Task: estimate the HSE06 result for dittmarite-type KNiPO4·H2O.
Answer: high-frequency dielectric constant ε∞ 2.64, n 1.63, n_max − n_min 0.057, electronic zero-frequency reflectivity R(0) 0.057 and electronic polarisability 9.08 Å³ per formula unit

Task: estimate the GGA-PBEsol result for Co3Pd (P-6m2).
Answer: density of states within about 0.4 eV of the Fermi energy 0.989 states/eV per atom, electron spin polarization in an energy window around EF -58.87 % and largest local spin magnetic moment μ_spin 1.783 Bohr magnetons

Task: estimate the r²SCAN result for Zn2NaK3Ge2 (Pm).
Answer: average partial charge on potassium by Bader partitioning 0.72 e, average partial charge on sodium by Bader partitioning 0.78 e, average partial charge on zinc by Bader partitioning -0.18 e and average partial charge on germanium by Bader partitioning -1.30 e

Q: What does r2SCAN+rVV10 shifted to the HSE06 gap give for Cs2AuHgCl (P4/nmm)?
A: The n∞ is 2.81, the high-frequency dielectric constant ε∞ is 7.89, the RI at 589 nm is 2.86, the double refraction at long wavelengths is 0.367, the double refraction for 589 nm light is 0.855 and the optical absorption edge at 1 μm⁻¹ (direct transitions only) is 1.32 eV.